First-principles data

formula; symmetry; theory; result
Pt3Zn2Ga; P-3m1; DFT-r2SCAN; "energy above hull 86 meV/atom; cohesive energy 4.38 eV/atom; states at Fermi level 0.42 per eV per atom; unenhanced Sommerfeld coefficient 5.88 mJ/(mol K²); density 15.15 g/cm³; formation energy with spin-orbit coupling -0.534 eV/atom"
monoclinic Ti2Nb4Si3C3; C2/c; DFT-r2SCAN; "energy above hull 91 meV/atom; cohesive energy 6.69 eV/atom; states at Fermi level 0.46 per eV per atom; unenhanced Sommerfeld coefficient 13.1 mJ/(mol K²); density 6.03 g/cm³"